Calculated properties

B3LYP gives trigonal lithium hexafluorozirconate a unit-cell volume (9 atoms) of 101.8 Å³. r2SCAN+rVV10 gives Rb4Ag2SbAs [Amm2] a volume of the conventional unit cell of 552.5 Å³, a number of formula units Z of 2 and a volume per atom of 34.53 Å³. PET-OMat-S (machine-learned potential) gives FeCoSn [P3m1] a volume of the conventional unit cell (Z = 2) of 84.81 Å³. r2SCAN gives Sr6NiZn3 [C2/m] a conventional cell volume (Z = 4) of 1409 Å³. r2SCAN gives Ti5VFe4 [R-3m] a conventional cell volume (hexagonal axes, Z = 3) of 397.8 Å³. r2SCAN+rVV10 gives BaPdNpTe3 [P21/m] a unit-cell volume (12 atoms) of 403.2 Å³. PBEsol predicts that YGaAlAs3 [C2221] has a unit cell volume (Z = 4) of 621.3 Å³ and a volume per atom of 25.89 Å³. r2SCAN predicts that NaLa6O9 [R-3m] has a volume of the conventional unit cell (hexagonal axes) of 857.8 Å³ and a number of atoms in the cell of 48.